Computed values

| Formula | Symmetry | System | Method | Result |
|---|---|---|---|---|
| KRbSb2S4 | C2 | - | hybrid DFT (HSE06) | lowest Γ-point phonon frequency excluding acoustic modes (imaginary reported as negative) 41.97 cm⁻¹ |
| InGa<sub>2</sub>AlAs<sub>4</sub> | Pmm2, no. 25 | - | SOGGA | lowest Γ-point phonon frequency excluding acoustic modes (imaginary reported as negative) 48.96 cm⁻¹ |
| VRh<sub>2</sub>Ir | Ama2, no. 40 | - | DFT (PBEsol) | lowest Γ-point phonon frequency excluding acoustic modes (imaginary reported as negative) 96.26 cm⁻¹; electron-phonon coupling strength λ 0.256; electron mean free path (EMFP) at 300 K 10.93 nm |
| L12 TiAl<sub>3</sub> | Pm-3m, no. 221 | uniaxial strain ε = -1% along [110] | DFT (r2SCAN) | lowest Γ-point phonon frequency excluding acoustic modes (imaginary reported as negative) 272.0 cm⁻¹ |
| RbCa<sub>2</sub>Cl<sub>5</sub> | Immm, no. 71 | +2.4% shear deformation between [010] and [100] | DFT (r2SCAN) | lowest Γ-point phonon frequency excluding acoustic modes (imaginary reported as negative) 42.59 cm⁻¹ |
| C4Te6 | P21/c | - | rVV10 | lowest Γ-point phonon frequency excluding acoustic modes (imaginary reported as negative) 27.05 cm⁻¹ |
| TaV<sub>2</sub>MoO<sub>6</sub> | R3, no. 146 | under 2.5 GPa | SevenNet-l3i5 (machine-learned potential) | lowest Γ-point phonon frequency excluding acoustic modes (imaginary reported as negative) 136.9 cm⁻¹ |
| ZrPt<sub>2</sub>S<sub>2</sub>Te<sub>4</sub> | P3m1, no. 156 | biaxially strained by +2.25% in the (0001) plane, cell otherwise fixed | r2SCAN+rVV10 | lowest Γ-point phonon frequency excluding acoustic modes (imaginary reported as negative) 20.89 cm⁻¹ |
| CeZn<sub>2</sub>GaAl | Imm2, no. 44 | - | DFT (PBEsol) | lowest Γ-point phonon frequency excluding acoustic modes (imaginary reported as negative) 78.91 cm⁻¹ |
| MnIr2Ga | P4/mmm | - | hybrid DFT (HSE06) | lowest Γ-point phonon frequency excluding acoustic modes (imaginary reported as negative) 98.10 cm⁻¹ |
| Hg<sub>2</sub>ZnSeTe<sub>2</sub> | I-4m2, no. 119 | - | PET-MAD-S 1.6 (machine-learned potential) | lowest Γ-point phonon frequency excluding acoustic modes (imaginary reported as negative) 26.13 cm⁻¹ |
| AuAlS<sub>2</sub> | I-42d, no. 122 | - | DFT (PBEsol) | lowest Γ-point phonon frequency excluding acoustic modes (imaginary reported as negative) -29.78 cm⁻¹ |
| OsO4 | I-42m | at 6 GPa | optB88-vdW | lowest Γ-point phonon frequency excluding acoustic modes (imaginary reported as negative) 185.0 cm⁻¹ |
| Al<sub>2</sub>Si | P-3m1, no. 164 | - | r2SCAN+D3(BJ) | lowest Γ-point phonon frequency excluding acoustic modes (imaginary reported as negative) 205.3 cm⁻¹ |
| CsSrH<sub>2</sub>F | P4/mmm, no. 123 | under 1 GPa | BEEF-vdW | lowest Γ-point phonon frequency excluding acoustic modes (imaginary reported as negative) 63.07 cm⁻¹ |
| Sc4AuZn3 | P4/mmm | - | DFT (PBEsol) | lowest Γ-point phonon frequency excluding acoustic modes (imaginary reported as negative) 26.70 cm⁻¹ |
| ScSi<sub>2</sub>NbO<sub>8</sub> | I-4, no. 82 | - | DFT (r2SCAN) | lowest Γ-point phonon frequency excluding acoustic modes (imaginary reported as negative) 221.5 cm⁻¹; directionally averaged lattice thermal conductivity κ<sub>L</sub> at 300 K 12.90 W/m-K; basal-plane (⊥ c) lattice thermal conductivity at T = 300 K 15.02 W/m-K; c-axis κ<sub>lat</sub> at 300 K 8.672 W/m-K; average lattice thermal conductivity of the isotopically pure crystal at 300 K 12.93 W/m-K |
| Pt2AsTe | P-6m2 | - | HISS | lowest Γ-point phonon frequency excluding acoustic modes (imaginary reported as negative) 40.10 cm⁻¹ |
| LiInTe<sub>2</sub> | P-3m1, no. 164 | - | PET-OMat-S (machine-learned potential) | lowest Γ-point phonon frequency excluding acoustic modes (imaginary reported as negative) 74.27 cm⁻¹ |
| Fe<sub>2</sub>Pt | Cmmm, no. 65 | - | MACE-MPA-0 (machine-learned potential) | lowest Γ-point phonon frequency excluding acoustic modes (imaginary reported as negative) 92.96 cm⁻¹ |
| Ni<sub>4</sub>GaAl<sub>3</sub> | P4/mmm, no. 123 | - | DFT (PBEsol) | lowest Γ-point phonon frequency excluding acoustic modes (imaginary reported as negative) 109.4 cm⁻¹; phonon-limited in-plane resistivity ρ<sub>ab</sub> at 300 K 6.718 μΩ·cm; c-axis electron-phonon resistivity at 300 K 7.630 μΩ·cm; electron-phonon coupling strength λ 0.309; electron mean free path (EMFP) at 300 K 14.45 nm |
| Cd<sub>2</sub>Hg<sub>2</sub>ZnSe<sub>5</sub> | Cm, no. 8 | under biaxial strain of -1.5% in the (001) plane | DFT (PBEsol) | lowest Γ-point phonon frequency excluding acoustic modes (imaginary reported as negative) 20.64 cm⁻¹ |
| CaPt<sub>2</sub>AlSi | P4/nmm, no. 129 | - | PET-OMat-S (machine-learned potential) | lowest Γ-point phonon frequency excluding acoustic modes (imaginary reported as negative) 54.52 cm⁻¹ |
| SrInN | P4/nmm | - | PET-MAD-S 1.6 (machine-learned potential) | lowest Γ-point phonon frequency excluding acoustic modes (imaginary reported as negative) 85.34 cm⁻¹ |
| YNbO4 | P2/c | -1.2% uniaxial strain along [100] | DFT (PBEsol) | lowest Γ-point phonon frequency excluding acoustic modes (imaginary reported as negative) 139.6 cm⁻¹ |
| AmO<sub>2</sub> | Fm-3m, no. 225 | - | DFT (r2SCAN) | lowest Γ-point phonon frequency excluding acoustic modes (imaginary reported as negative) 343.1 cm⁻¹ |
| Co<sub>2</sub>NiGe<sub>2</sub> | R3m, no. 160 | - | SevenNet-l3i5 (machine-learned potential) | lowest Γ-point phonon frequency excluding acoustic modes (imaginary reported as negative) 132.6 cm⁻¹ |
| LiCuGa<sub>2</sub>Se<sub>4</sub> | I-42m, no. 121 | uniaxial strain ε = +0.5% along [100] | PET-OMAD-S (machine-learned potential) | lowest Γ-point phonon frequency excluding acoustic modes (imaginary reported as negative) 69.98 cm⁻¹ |
| CdSnSSe | P-6m2, no. 187 | - | hybrid DFT (HSE06) | lowest Γ-point phonon frequency excluding acoustic modes (imaginary reported as negative) 27.36 cm⁻¹ |
| Rh<sub>3</sub>Ag<sub>2</sub>Sb | P-3m1, no. 164 | biaxially strained by +2.4% in the (0001) plane, cell otherwise fixed | PET-OMAD-S (machine-learned potential) | lowest Γ-point phonon frequency excluding acoustic modes (imaginary reported as negative) 72.60 cm⁻¹ |
| InAl<sub>3</sub>SbAs<sub>3</sub> | Pm, no. 6 | at the lattice parameters of InGa<sub>3</sub>SbAs<sub>3</sub> | DFT (r2SCAN) | lowest Γ-point phonon frequency excluding acoustic modes (imaginary reported as negative) 50.76 cm⁻¹ |
| FeB-type HfSi | - | under biaxial strain of +1% in the (100) plane | DFT (PBEsol) | lowest Γ-point phonon frequency excluding acoustic modes (imaginary reported as negative) 108.0 cm⁻¹ |